Compound; Symmetry; Functional; Result
Hf4TiN4; I4/m; PBEsol; "shear modulus μ 133 GPa; Young's modulus 335 GPa"
Eu2P3O10; Cm; r2SCAN; "shear modulus μ 39.9 GPa; Young's modulus 103 GPa; negative ratio of transverse to axial strain 0.29; D_calc 4.89 g/cm3; inverse volume compressibility 81.1 GPa; universal elastic anisotropy index 0.29"
NiAu2Tl3Bi3; P-62m; PBEsol; "shear modulus μ 20 GPa; Young's modulus 55 GPa"
antiperovskite Ti3InC; Pm-3m; r2SCAN; "shear modulus μ 99 GPa; Young's modulus 245 GPa"
C22H17N; C2; r²SCAN+rVV10; "shear modulus μ 3.4 GPa; Young's modulus 9.2 GPa; negative ratio of transverse to axial strain 0.37; D_calc 1.32 g/cm3; inverse volume compressibility 12.1 GPa; universal elastic anisotropy index 2.8"
LaScSn; I4/mmm; r2SCAN; "shear modulus μ 36.7 GPa; Young's modulus 91.2 GPa; negative ratio of transverse to axial strain 0.24; D_calc 5.64 g/cm3; inverse volume compressibility 58.9 GPa; universal elastic anisotropy index 0.37"
Nb2Mo2AlC3; P6_3/mmc; r2SCAN; "shear modulus μ 128 GPa; Young's modulus 324 GPa; negative ratio of transverse to axial strain 0.27; D_calc 7.33 g/cm3; inverse volume compressibility 235 GPa; universal elastic anisotropy index 0.15"
RuZn2Si; P63/mmc; r2SCAN; "shear modulus μ 58.8 GPa; Young's modulus 156 GPa; negative ratio of transverse to axial strain 0.32; D_calc 7.39 g/cm3; inverse volume compressibility 144 GPa; universal elastic anisotropy index 0.54"
Y4ScSb5; I4/m; r²SCAN+rVV10; "shear modulus μ 40.5 GPa; Young's modulus 101 GPa; negative ratio of transverse to axial strain 0.25; D_calc 5.84 g/cm3; inverse volume compressibility 66.5 GPa; universal elastic anisotropy index 1.1"
1T-Nb2CS2; P-3m1; r²SCAN+rVV10; "shear modulus μ 49.2 GPa; Young's modulus 121 GPa; negative ratio of transverse to axial strain 0.23; D_calc 5.41 g/cm3; inverse volume compressibility 59.0 GPa; universal elastic anisotropy index 5.2"
Li4Ge5O12; P-1; r²SCAN+rVV10; "shear modulus μ 65 GPa; Young's modulus 159 GPa"
Y2CdGe2; P4/mbm; r2SCAN; "shear modulus μ 52.3 GPa; Young's modulus 129 GPa; negative ratio of transverse to axial strain 0.23; D_calc 6.47 g/cm3; inverse volume compressibility 80.2 GPa; universal elastic anisotropy index 0.67"